According to r2SCAN, monoclinic MnGe<sub>13</sub>Si<sub>17</sub>P (#6) has a m<sub>e</sub>* of 0.67 m_e.
At the r2SCAN+D3(BJ) level, triclinic C<sub>17</sub>H<sub>15</sub>NO<sub>4</sub> (#1) (ε<sub>biax</sub> = -1% in the (001) plane) shows a m<sub>e</sub>* of 4.52 m_e.
At the PBEsol level, trigonal Li<sub>3</sub>AgAu<sub>2</sub>At<sub>6</sub> (#157) (remark: doubtful: the gap is so narrow that the bands may be inverted) shows a m<sub>e</sub>* of 0.05 m_e.
At the r2SCAN level, tetragonal Li<sub>2</sub>Cu<sub>2</sub>TiS<sub>4</sub> (#121) shows a m<sub>e</sub>* of 2.60 m_e.
At the r2SCAN+rVV10 level, monoclinic LaInSn<sub>2</sub>Br<sub>8</sub> (#10) shows a m<sub>e</sub>* of 0.88 m_e.
According to PBEsol, rhombohedral CsPbP (#160) has a m<sub>e</sub>* of 0.43 m_e.
At the r2SCAN+U level, triclinic MgCrSF<sub>5</sub> (#2) shows a m<sub>e</sub>* of 1.80 m_e.
At the r2SCAN level, rhombohedral Cd<sub>2</sub>Zn<sub>3</sub>S<sub>3</sub>Se<sub>2</sub> (#160) shows a m<sub>e</sub>* of 0.15 m_e.
According to r2SCAN, tetragonal Nb<sub>2</sub>Co<sub>2</sub>SiGe (#115) (+2.4% [001] uniaxial strain) (remark: doubtful) has a m<sub>e</sub>* of 0.22 m_e.
At the r2SCAN+rVV10 level, monoclinic BaSe<sub>2</sub> (#12) shows a m<sub>e</sub>* of 0.23 m_e.
According to r2SCAN, without spin-orbit coupling, over all directions, monoclinic Mg<sub>2</sub>GeSiN<sub>4</sub> (#7) has a m<sub>e</sub>* of 0.32 m_e.
According to r2SCAN, tetragonal NaLiCu<sub>2</sub>Cl<sub>4</sub> (#121) has a m<sub>e</sub>* of 0.41 m_e.
According to r2SCAN+U+rVV10, NH4Co(HCO2)Cl2 (C2/c) has a m<sub>e</sub>* of 27.00 m_e.
According to r2SCAN, monoclinic Ca<sub>2</sub>CePuN<sub>4</sub> (#10) has a m<sub>e</sub>* of 8.10 m_e.
According to r2SCAN, Zn7P10 (Fdd2) has a m<sub>e</sub>* of 0.52 m_e.
According to r2SCAN+rVV10, monoclinic Sr<sub>2</sub>CaPbS<sub>4</sub> (#10) has a m<sub>e</sub>* of 0.49 m_e.
At the r2SCAN+rVV10 level, monoclinic CsRb<sub>2</sub>BAs<sub>2</sub> (#15) shows a m<sub>e</sub>* of 0.49 m_e.
At the r2SCAN+rVV10 level, monoclinic RbSnBr<sub>2</sub>F (#11) shows a m<sub>e</sub>* of 0.56 m_e.
At the r2SCAN+U level, cubic Rb<sub>2</sub>InWF<sub>6</sub> (#225) shows a m<sub>e</sub>* of 1.70 m_e.
At the PBEsol level, monoclinic Ba<sub>3</sub>SrAg<sub>4</sub>Te<sub>6</sub> (#8) shows a m<sub>e</sub>* of 0.38 m_e.
At the r2SCAN level, AgPb2PuO6 (R3) shows a m<sub>e</sub>* of 18.00 m_e.
At the r2SCAN+rVV10 level, tetragonal C<sub>4</sub>H<sub>12</sub>BrN (#129) shows a m<sub>e</sub>* of 0.79 m_e.
At the r2SCAN+rVV10 level, hexagonal Ba<sub>3</sub>SbBO<sub>3</sub> (#194) shows a m<sub>e</sub>* of 1.20 m_e.
At the r2SCAN+rVV10 level, monoclinic ordered Ga<sub>0.5</sub>Al<sub>0.5</sub>F<sub>2</sub> (#12) shows a m<sub>e</sub>* of 0.75 m_e.
According to PBEsol, rhombohedral Zn<sub>2</sub>Hf<sub>7</sub>O<sub>16</sub> (#148) has a m<sub>e</sub>* of 0.50 m_e.
According to r2SCAN+rVV10, triclinic C<sub>26</sub>H<sub>32</sub>Cd<sub>2</sub>N<sub>6</sub>O<sub>12</sub> (#2) has a m<sub>e</sub>* of 11.00 m_e.
According to r2SCAN+rVV10, monoclinic KAgCl<sub>4</sub> (#15) has a m<sub>e</sub>* of 8.50 m_e.
According to r2SCAN+rVV10, Ba2Sr3As4 (P21/c) has a m<sub>e</sub>* of 0.99 m_e.
At the r2SCAN+rVV10 level, monoclinic InS (#12) shows a m<sub>e</sub>* of 0.32 m_e. Measurements on InS (orthorhombic, Pnnm) find an electron mass of 0.4 m_e.
According to optB88-vdW, BaSrGe4O6 (Amm2) has a m<sub>e</sub>* of 0.34 m_e.
At the r2SCAN level, trigonal BaCo<sub>2</sub>P<sub>2</sub> (#154) shows a m<sub>e</sub>* of 0.91 m_e.
At the r2SCAN+U level, triclinic Mn<sub>5</sub>Nb(PO<sub>4</sub>)<sub>6</sub> (#1) shows a m<sub>e</sub>* of 2.60 m_e.